According to r²SCAN, P3-NaVS₂ has a Pugh's ductility index (B/G) of 1.85, a speed of sound (longitudinal) of 5.78 km/s, a transverse sound velocity of 3.24 km/s, an average acoustic velocity of 3.61 km/s, a θ_Debye of 408 K and a glass limit of κ_lat of 0.99 W m-1 K-1. At the r²SCAN level, S5 Sm2 Th1 in Pnma, orthorhombic shows a 1D u_rms(Sm) at 0 K of 0.036 Å, a 1D u_rms(Th) at 0 K of 0.030 Å and a 1D u_rms(S) at 0 K of 0.051 Å.